| Crystal | Space group | Theory | Result |
|---|---|---|---|
| Al1 As3 Sr3 | Cmce, #64 | r²SCAN+rVV10 | Sr root mean square displacement (1D RMSD) at 0 K 0.045 angstrom; Al root mean square displacement (1D RMSD) at 0 K 0.051 angstrom; As root mean square displacement (1D RMSD) at 0 K 0.045 angstrom |
| Y2Cu(SO4)2(TeO3)2 | P-1 | DFT (r2SCAN) | Y root mean square displacement (1D RMSD) at 0 K 0.037 angstrom; Cu root mean square displacement (1D RMSD) at 0 K 0.041 angstrom; Te root mean square displacement (1D RMSD) at 0 K 0.034 angstrom; S root mean square displacement (1D RMSD) at 0 K 0.042 angstrom; O root mean square displacement (1D RMSD) at 0 K 0.061 angstrom |
| perovskite YTiO3 | - | r²SCAN+U | Y root mean square displacement (1D RMSD) at 0 K 0.037 angstrom; Ti root mean square displacement (1D RMSD) at 0 K 0.037 angstrom; O root mean square displacement (1D RMSD) at 0 K 0.056 angstrom |
| Co1 Nd2 O14 S2 Te2 | P-1, #2 | r²SCAN+U | Nd root mean square displacement (1D RMSD) at 0 K 0.034 angstrom; Co root mean square displacement (1D RMSD) at 0 K 0.042 angstrom; Te root mean square displacement (1D RMSD) at 0 K 0.036 angstrom; S root mean square displacement (1D RMSD) at 0 K 0.043 angstrom; O root mean square displacement (1D RMSD) at 0 K 0.063 angstrom |